Computed values

When a Zn vacancy defect (VZn) in Sr₂ZnN₂ (I4/mmm, #139) is calculated with HSE (remark: further charges may be stable), the (2+/3+) defect level above the top of the valence band is 0.27 eV, the (2+/3+) defect level below the bottom of the conduction band is 1.41 eV, the (+/2+) defect level above the top of the valence band is 0.91 eV and the (+/2+) defect level below the bottom of the conduction band is 0.77 eV.